{"formula": "Bi3RuO7", "sg": "C2221", "xc": "r²SCAN", "unit cell volume (44 atoms) [Å³]": 626.6}
{"formula": "potassium hexafluorotechnetate(IV)", "sg": "P-3m1", "xc": "r²SCAN+rVV10", "unit cell volume [Å³]": 128.9, "number of formula units Z": 1}
{"formula": "CuZrP2", "sg": "P4/nmm", "xc": "mBEEF", "unit cell volume [Å³]": 119.2, "number of atoms in the cell": 8}
{"formula": "Si", "sg": "P42/mnm", "xc": "AM05", "conventional cell volume (12 atoms) [Å³]": 275.2, "volume per atom [Å³]": 22.93}
{"formula": "kesterite CdCu2GeSe4", "sg": "I-4", "xc": "HSE06", "cell volume (Z = 2) [Å³]": 375.8}
{"formula": "TiAgAl", "sg": "P63/mmc", "xc": "vdW-DF3-opt1", "unit cell volume [Å³]": 97.65, "number of atoms in the cell": 6, "volume per atom [Å³]": 16.28}
{"formula": "Na2ThBr5Cl", "sg": "Cm", "xc": "r²SCAN+D3(BJ)", "volume of the unit cell [Å³]": 582.1, "number of atoms in the cell": 18}
{"formula": "CuZnBeSi4BN8", "sg": "Pmn21", "xc": "HSE06", "cell volume [Å³]": 283.2, "number of formula units Z": 2, "volume per atom [Å³]": 8.850}
{"formula": "Na3Sr2TaO6", "sg": "C2/m", "xc": "r²SCAN", "unit-cell volume (24 atoms) [Å³]": 342.5}
{"formula": "Ca2Os2Al2B", "sg": "I4/mmm", "xc": "r²SCAN", "unit cell volume [Å³]": 272.4, "number of atoms in the cell": 14}
{"formula": "Y4AgIn", "sg": "P4/mmm", "xc": "PBEsol", "volume of the conventional unit cell [Å³]": 161.3, "number of atoms in the cell": 6}
{"formula": "Ba2BiSbAs", "sg": "Imm2", "xc": "r²SCAN+rVV10", "unit-cell volume (10 atoms) [Å³]": 340.5}
{"formula": "MgCrCl6", "sg": "R-3", "xc": "PBEsol", "unit cell volume (hexagonal axes) [Å³]": 497.5, "number of formula units Z": 3, "volume per atom [Å³]": 20.73}
{"formula": "MnFeNi2", "sg": "Pmmm", "xc": "PET-OMat-S (machine-learned potential)", "cell volume V (4 atoms) [Å³]": 46.85, "volume per atom [Å³]": 11.71}
{"formula": "ordered Cd0.4Zn0.6Se0.6Te0.4", "sg": "R3m", "xc": "PET-OMat-S (machine-learned potential)", "volume of the unit cell (hexagonal axes) [Å³]": 853.9, "number of atoms in the cell": 30}
{"formula": "FeB-type hafnium monosilicide", "xc": "PBEsol", "unit cell volume (Z = 4) [Å³]": 133.4}